Calculated properties

Calculations on LiZn2GaCd in I-4m2 with r²SCAN+SOC yield a unit cell volume of 194.4 Å³ and a number of formula units Z of 2. Calculations on Pb₅S₃Te₂ in R3̄m, No. 166 with PBE yield a volume of the conventional unit cell (hexagonal axes) of 906.2 Å³ and a number of formula units Z of 3. With PBE+D3(BJ), we obtain for In₂GaAlO₆ in Cm, No. 8 a volume of the unit cell (20 atoms) of 231.9 Å³. With PBEsol, we obtain for ZrNiSi3 in Cmmm a cell volume V (20 atoms) of 295.2 Å³. Calculations on TaMoN2 in P63/mmc with r2SCAN yield a unit-cell volume of 83.56 Å³ and a number of atoms in the cell of 8. With r²SCAN+rVV10, we obtain for CsRbC₂O₄ in P2₁/c, No. 14 a conventional cell volume of 555.5 Å³ and a number of atoms in the cell of 32. Calculations on U₂Co₂In in P4/mbm, No. 127 with LDA yield a unit cell volume (Z = 2) of 169.1 Å³. Calculations on LaPbAlNbO₆ in F4̄3m, No. 216 with PBE yield a conventional cell volume (Z = 4) of 493.0 Å³. With PBEsol, we obtain for rh-In₂O₃ a unit cell volume (hexagonal axes) of 383.1 Å³ and a number of formula units Z of 6. With HSE06, we obtain for Pb₂SeTe in C2/m, No. 12 a conventional cell volume of 767.3 Å³, a number of atoms in the cell of 24 and a volume per atom of 31.97 Å³. With r2SCAN, we obtain for RhPd3In3Ga in P4/nmm a volume of the conventional unit cell of 263.2 Å³, a number of atoms in the cell of 16 and a volume per atom of 16.45 Å³. With HSE06, we obtain for BaErCuS3 in Cmcm a volume of the unit cell (Z = 4) of 547.9 Å³ and a volume per atom of 22.83 Å³. Calculations on Cu₂Br₃ in R3̄c, No. 167 with PBE (remark: doubtful) yield a unit cell volume (hexagonal axes, 30 atoms) of 681.8 Å³. With r2SCAN, we obtain for Fe₃Si₂O₆(OH)₃ in P31m, No. 157 a unit cell volume (17 atoms) of 178.8 Å³. With r2SCAN, we obtain for Ca₈SnGe₂ in C2/m, No. 12 a cell volume (22 atoms) of 695.9 Å³. With PBEsol, we obtain for Ca₂MgTeS₂ in C2/c, No. 15 a cell volume V of 569.8 Å³ and a number of formula units Z of 4. Calculations on ZnTi₂GeS₆ in Cm, No. 8 with r²SCAN+rVV10 yield a volume of the unit cell (20 atoms) of 394.0 Å³. Calculations on GaAl₂N₃ in Imm2, No. 44 with vdW-DF3-opt2 yield a conventional cell volume of 131.1 Å³ and a number of atoms in the cell of 12. Calculations on Al(IO₃)F₂ in P6₃, No. 173 with r2SCAN yield a volume of the conventional unit cell of 678.3 Å³, a number of atoms in the cell of 42 and a volume per atom of 16.15 Å³. Calculations on CoNi₇ in Fm3̄m, No. 225 with HSE06 (remark: doubtful) yield a volume of the conventional unit cell of 350.5 Å³, a number of atoms in the cell of 32 and a volume per atom of 10.95 Å³. Calculations on AgCu₄Zn₅ in P4/mmm, No. 123 with PBEsol yield a unit cell volume of 128.7 Å³, a number of formula units Z of 1 and a volume per atom of 12.87 Å³. With HSE06, we obtain for HfSnS₃Se in Imm2, No. 44 a cell volume V (24 atoms) of 588.2 Å³ and a volume per atom of 24.51 Å³. Calculations on KTa₂S₄ in Pmm2, No. 25 with r2SCAN yield a conventional cell volume of 157.1 Å³ and a number of formula units Z of 1. With PBEsol, we obtain for Ga₄AlP₅ in R3m, No. 160 a unit cell volume (hexagonal axes) of 604.8 Å³ and a number of formula units Z of 3. Calculations on NbGe in P6₃/mmc, No. 194 with PBEsol yield a unit cell volume of 70.84 Å³ and a number of atoms in the cell of 4. Calculations on SiGe₄C in P3m1, No. 156 with PET-MAD-S 1.6 (machine-learned potential) yield a unit cell volume (Z = 1) of 112.0 Å³ and a volume per atom of 18.67 Å³. Calculations on LuH₂Br in R3̄m, No. 166 with optB88-vdW yield a unit-cell volume (hexagonal axes) of 350.9 Å³, a number of atoms in the cell of 24 and a volume per atom of 14.62 Å³. With PBE, we obtain for MgZnO₂ in Pmn2₁, No. 31 a volume of the unit cell of 98.12 Å³ and a number of atoms in the cell of 8. Calculations on TaTe₂ in P3̄m1, No. 164 with r²SCAN+D4 yield a cell volume V (Z = 4) of 336.8 Å³. Calculations on Sr₃GeO₅ in I4/mcm, No. 140 with r2SCAN yield a cell volume V of 532.1 Å³ and a number of formula units Z of 4. With r²SCAN+rVV10, we obtain for Pb₄O₃I₂ in C222, No. 21 a unit cell volume (18 atoms) of 455.0 Å³. Calculations on In₂Ga₄O₉ in P3̄c1, No. 165 with r2SCAN yield a cell volume of 318.9 Å³ and a number of formula units Z of 2.